A substitutional vanadium impurity at the Ca site in trigonal CaAs<sub>2</sub>O<sub>6</sub> [P-31m, trigonal] was studied in r²SCAN with HSE06 band edges (remark: further charges may be stable), where its transition level above valence band (+3/+2) equals 1.67 eV, its transition level below conduction band (+3/+2) equals 4.04 eV, its transition level above valence band (+2/+1) equals 2.07 eV, its transition level below conduction band (+2/+1) equals 3.64 eV, its transition level above valence band (+1/0) equals 3.12 eV and its transition level below conduction band (+1/0) equals 2.59 eV. monoclinic BiLa<sub>4</sub>Sb<sub>2</sub>N<sub>2</sub> [C2/m, monoclinic] was studied in r²SCAN+rVV10, where its absorption of a small sphere in water (400 to 700 nm) equals 11 μm²/μm³ and its absorption of a small sphere in water (700 to 1350 nm) equals 6.1 μm²/μm³. Within r²SCAN+rVV10 with HSE06 band edges, Mg on Cu's site in Cu2CdGeTe2Se2 [Fmm2] (in the growth that favours it most) is found to have a formation energy with Fermi level at valence band top (charge +1) of 0.48 eV and a formation energy with Fermi level at valence band top (charge 0) of 1.07 eV. A (100) slab of cubic UMnBa<sub>2</sub>O<sub>6</sub> [Fm-3m, cubic] (top layer half a plane of Ba<sub>2</sub>O<sub>2</sub>, then MnUO<sub>4</sub>) was studied in r²SCAN+U, where its filled surface states above valence top equals 0.46 eV and its tensile surface stress averaged over directions equals 0.8 N/m. Within r²SCAN+rVV10, monoclinic CrTl<sub>3</sub>S<sub>3</sub> [P2<sub>1</sub>/m, monoclinic] is found to have an elastic constant (C11) of 56.7 GPa, an elastic constant (C12) of 31.5 GPa, an elastic constant (C13) of 9.5 GPa, an elastic constant (C22) of 83.1 GPa, an elastic constant (C23) of 9.0 GPa and an elastic constant (C33) of 73.6 GPa. tetragonal Na<sub>2</sub>GeMoN<sub>4</sub> [I-4, tetragonal] (+1.6% uniaxial deformation along [001]) was studied in HSE06, where its theoretical smallest direct gap equals 3.043 eV. Within r²SCAN+rVV10, Pd<sub>4</sub>Se(100) [P-42<sub>1</sub>c] covered by Sn(100) [I4<sub>1</sub>/amd] is found to have a work of separation of 2.99 J/m² and a shortest distance across of 2.56 Å. Within r²SCAN+rVV10, a (331) slab of zincblende CdSe (remark: may be polar) is found to have a surface energy of 0.6 J/m². Within r2SCAN, Ti4Nb4Si5Ge3 [Pm] is found to have a density of states within about 0.4 eV of the Fermi level of 0.496 states/eV per atom. tetragonal Sn<sub>3</sub>NiSr [I4mm, tetragonal] was studied in Meep, on r²SCAN, where its wire-grid extinction ratio at 193 nm equals 9.3 dB and its wire-grid transmittance at 193 nm equals 26 %. Within HSE06+SOC, holes in the valence band of rhombohedral RbTlS<sub>2</sub>O<sub>8</sub> [R32, rhombohedral] is found to have a highest power factor over relaxation time (300 K) of 9.6 ×10¹⁰ W/(m K² s), a highest power factor over relaxation time (600 K) of 15 ×10¹⁰ W/(m K² s) and a highest power factor over relaxation time (900 K) of 17 ×10¹⁰ W/(m K² s). Within r2SCAN, triclinic Y<sub>5</sub>Lu<sub>3</sub>O<sub>12</sub> [P1, triclinic] is found to have a bulk modulus of 155 GPa. The (110) surface of AgCu4 [I4/mmm] (7.5 Å film) was studied in EAM (force field), where its surface energy equals 1.2 J/m². Within r²SCAN+rVV10, Ti3ON [R3c] is found to have a volume of 11 Å³ per atom. Within r2SCAN, monoclinic Nb<sub>7</sub>Ta<sub>2</sub> [C2/m, monoclinic] (+2% equibiaxial strain in (100)) is found to have a volume of 18 Å³ per atom. rhombohedral Mn<sub>3</sub>CoO<sub>8</sub> [R-3m, rhombohedral] (evaluated at temperature T = 300 K) was studied in r²SCAN+U+rVV10, where its lattice thermal conductivity (a) equals 150 W/(m K), its lattice thermal conductivity (b) equals 150 W/(m K) and its lattice thermal conductivity (c) equals 5.3 W/(m K). Within r2SCAN, tetragonal Zr<sub>2</sub>CuO<sub>5</sub> [I4/m, tetragonal] is found to have a density of 6.18 g/cm³, an energy above competing phases of 156 meV/atom and a cohesive energy of 6.53 eV/atom. tetragonal Ga<sub>2</sub>IrRhSr [P4/nmm, tetragonal] was studied in r2SCAN, where its elastic constant (C11) equals 169 GPa, its elastic constant (C12) equals 77.0 GPa, its elastic constant (C13) equals 98.7 GPa, its elastic constant (C33) equals 160 GPa, its elastic constant (C44) equals 39.2 GPa and its elastic constant (C66) equals 39.5 GPa. Within r²SCAN+rVV10, PuIBr [C2/m] is found to have an electrons per atom (filled shells, Pu 6d) of 1.9, an electrons per atom (filled shells, Pu 5f) of 5.6, a band centre from the Fermi level (filled shells, Pu 5f) of -1.04 eV, an electrons per atom (filled shells, I 5p) of 5.0, a band centre from the Fermi level (filled shells, I 5p) of -4.19 eV and an electrons per atom (filled shells, Br 4p) of 5.2. Within HSE06, the (100) surface of CsRb2MgBr5 [Immm] (7.9 Å film) is found to have a theoretical smallest direct gap of 4.022 eV. P on In's site in In3AlP4 [P-43m] was studied in r²SCAN with HSE06 band edges, where its zero phonon line (hole capture at charge +1) equals 1.05 eV, its relaxation energy (hole capture at charge +1) equals 0.28 eV, its mean phonon energy (hole capture at charge +1) equals 34 meV, its lower bound on the Huang Rhys factor (hole capture at charge +1) equals 8.2, its classical barrier to nonradiative capture (hole capture at charge +1) equals 0.54 eV and its emission peak if radiative (hole capture at charge +1) equals 0.77 eV. orthorhombic Sc<sub>3</sub>Se [Pnma, orthorhombic] was studied in r2SCAN, where its Neel temperature equals 153 K, its mean field temperature equals 189 K, its Curie Weiss temperature equals 51 K, its magnon bandwidth equals 332 meV and its fastest magnon speed equals 66 km/s. Within r2SCAN, Sr4Ga2Si5 [P2/m] is found to have an energy of formation of -0.4 eV per atom. monoclinic Pt<sub>10</sub>TiHf [C2/m, monoclinic] was studied in r2SCAN, where its volume equals 16 Å³ per atom. chalcopyrite ZnGeP<sub>2</sub> [I-42d, tetragonal] was studied in r²SCAN+rVV10, where its relative energy of the α-NaFeO2-type form equals 385 meV per atom. A V<sub>S</sub> center in orthorhombic Tb<sub>2</sub>BaS<sub>4</sub> [Pnma, orthorhombic] (Wyckoff position 4c at (0.48, 0.25, 0.28), growth conditions giving the defect its lowest formation energy) was studied in r²SCAN+rVV10 with HSE06 band edges (remark: further charges may be stable), where its formation energy with Fermi level at valence band top (charge +2) equals -2.76 eV, its formation energy with Fermi level at valence band top (charge +1) equals -0.31 eV and its formation energy with Fermi level at valence band top (charge 0) equals 2.23 eV. Within rVV10, monoclinic SnKFI<sub>2</sub> [P2<sub>1</sub>/m, monoclinic] is found to have a hole mass (harmonic mean over directions) of 0.907 m_e, a shear modulus (Hill average) of 8.23 GPa, a Young's modulus (Hill average) of 21.22 GPa and a Poisson's ratio (Hill average) of 0.289. rhombohedral AgBa<sub>6</sub>N [R-3, rhombohedral] was studied in HSE06, where its density of states within about 0.4 eV of the Fermi level equals 0.883 states/eV per atom. AlN [F-43m] was studied in evGW@r²SCAN, where its theoretical band gap equals 5.6 eV. As measured, it has a band gap of 5.4 eV (zincblende, indirect). amorphous Si–Al–B–O (23.9 at.% Si, 7.4 at.% Al, 3.9 at.% B and 64.8 at.% O) was studied in r²SCAN+rVV10 (remark: a learned potential made the glass), where its longitudinal speed of sound equals 5.61 km/s and its transverse speed of sound equals 3.43 km/s. tetragonal Pt<sub>2</sub>Li<sub>3</sub>As [I4<sub>1</sub>/amd, tetragonal] was studied in r2SCAN, where its absorption of a small sphere in water (400 to 700 nm) equals 14 μm²/μm³ and its absorption of a small sphere in water (700 to 1350 nm) equals 6.2 μm²/μm³. B20 RhSi (gap: HSE06, wavelength: 365, period: 100, width: 30, height: 150) was studied in Meep, on PBEsol, where its wire-grid extinction ratio at 365 nm equals 31.3 dB and its wire-grid transmittance at 365 nm equals 65 %.